Calculated properties

Hf6CoS2 (P-62m) by DFT (LDA) => unit-cell volume (9 atoms) 149.4 Å³, volume per atom 16.60 Å³
BaMg5Pt2 (Immm) by DFT-r2SCAN => unit-cell volume 377.3 Å³, number of atoms in the cell 16
Mg5S4F2 (P-4m2) by DFT-PBE => unit-cell volume 180.0 Å³, number of atoms in the cell 11
Ca5Y (Cm) by DFT-r2SCAN => unit-cell volume (Z = 2) 493.1 Å³, volume per atom 41.09 Å³
Ag2Au2SnPbO4 (C2) by BEEF-vdW => unit-cell volume 375.9 Å³, number of atoms in the cell 20
VGaRu2 (P4/mmm) by SevenNet-l3i5 (machine-learned potential) => unit-cell volume 55.05 Å³, number of atoms in the cell 4
Hg3BeSe4 (I-42m) by DFT-HSE06 => unit-cell volume 410.9 Å³, number of formula units Z 2
CuGe3S8F48 (C2/m) by r2SCAN+rVV10 => unit-cell volume 1643 Å³, number of atoms in the cell 120, volume per atom 13.69 Å³
alpha-AgCuPO4 by r2SCAN+rVV10 => unit-cell volume (Z = 4) 321.7 Å³, volume per atom 11.49 Å³
ScGaH4F2 (I4/mmm) by DFT-PBEsol => unit-cell volume 212.4 Å³, number of formula units Z 2, volume per atom 13.28 Å³
Ti3NbAl4 (C2) by DFT-r2SCAN => unit-cell volume 261.4 Å³, number of atoms in the cell 16, volume per atom 16.34 Å³
SiO2 (P6322) by DFT-PBEsol => unit-cell volume (Z = 4) 192.0 Å³
NbW4V5 (P4/mmm) by r2SCAN+rVV10 => unit-cell volume (Z = 1) 145.5 Å³
Sr2N2Cl (C2/c) by MACE-MPA-0 (machine-learned potential) => unit-cell volume (Z = 4) 415.2 Å³
NbSi7C4Ge4 (P3m1) by DFT-PBEsol => unit-cell volume (Z = 1) 234.5 Å³
CuMn2F9 (P-3m1) by r2SCAN+U => unit-cell volume 163.3 Å³, number of atoms in the cell 12, volume per atom 13.61 Å³
GaAl2BAs4 (Pmm2) by WC => unit-cell volume (Z = 1) 163.2 Å³
MoSb (P63/mmc) by revTPSS => unit-cell volume 83.66 Å³, number of atoms in the cell 4
BaCaZn2Sn2 (P-3m1) by PET-MAD-S 1.6 (machine-learned potential) (remark: doubtful: it relaxed to a cell whose proportions differ from the given one's by over 8%) => unit-cell volume (6 atoms) 168.1 Å³
BaV2F6 (P-31m) by DFT-HSE06 (remark: not the ground state) => unit-cell volume (9 atoms) 147.4 Å³
Pt2GaI7 (I4_1) by r2SCAN+D4 => unit-cell volume 1558 Å³, number of formula units Z 4
Zn2TeSO8 (P-4m2) by DFT-r2SCAN => unit-cell volume (Z = 1) 271.1 Å³, volume per atom 22.59 Å³
BaMg2TeS2 (Immm) by PET-OMat-S (machine-learned potential) => unit-cell volume 322.3 Å³, number of atoms in the cell 12
Cd3HgZn2Se6 (Cm) by DFT-PBEsol => unit-cell volume (Z = 2) 627.6 Å³